Cu4Zn5 in I4/mmm was studied in PBEsol, where its unit cell volume (18 atoms) equals 225.6 Å³ and its volume per atom equals 12.53 Å³.
zinc-blende AlAs in F-43m was studied in PBEsol, where its unit-cell volume equals 183.2 Å³, its number of formula units Z equals 4 and its volume per atom equals 22.90 Å³.
orthorhombic Co3Mn4Ni in Fmm2, #42 was studied in MACE-MPA-0 (machine-learned potential), where its cell volume (Z = 4) equals 349.8 Å³.
Within LDA, TaNbC2 in P4/mmm is found to have a cell volume of 43.38 Å³ and a number of atoms in the cell of 4.
Ti3GeC2 in P63/mmc was studied in OFR2, where its unit cell volume (Z = 2) equals 145.7 Å³.
rhombohedral C5Si2TiV2 in R3m, #160 was studied in MS2, where its conventional cell volume (hexagonal axes, Z = 3) equals 339.7 Å³.
orthorhombic BaO5Y2Zn in Pnma, #62 was studied in LDA, where its cell volume V (Z = 4) equals 473.0 Å³.
trigonal Ca2SrTe3 in P-3m1, #164 was studied in HSE06, where its unit cell volume equals 204.5 Å³ and its number of atoms in the cell equals 6.
Within r²SCAN, Sr2ZrTiO6 in P4/mmm is found to have a cell volume V of 131.5 Å³ and a number of atoms in the cell of 10.
monoclinic CoKS2 in C2/c, #15 was studied in r²SCAN, where its conventional cell volume (Z = 4) equals 382.7 Å³.
Within MACE-MPA-0 (machine-learned potential), trigonal GaO6SSb in P312, #149 is found to have a unit-cell volume of 99.50 Å³ and a number of atoms in the cell of 9.
Within SevenNet-l3i5 (machine-learned potential), monoclinic AuPd2Pt12 in C2/m, #12 is found to have a unit cell volume (Z = 2) of 474.4 Å³ and a volume per atom of 15.81 Å³.
rhombohedral HfNa2O6S in R-3, #148 was studied in r²SCAN, where its unit-cell volume (hexagonal axes, Z = 3) equals 301.0 Å³.
Within PBEsol, rhombohedral Hf5N3Si2 in R-3m, #166 is found to have a volume of the unit cell (hexagonal axes) of 415.7 Å³ and a number of formula units Z of 3.
Within LDA, triclinic C3H5NTe2 in P-1, #2 is found to have a conventional cell volume of 296.4 Å³, a number of formula units Z of 2 and a volume per atom of 13.47 Å³.
monoclinic S3Sc8Se6Te3 in P2/m, #10 was studied in rev-vdW-DF2, where its unit cell volume equals 498.1 Å³, its number of atoms in the cell equals 20 and its volume per atom equals 24.90 Å³.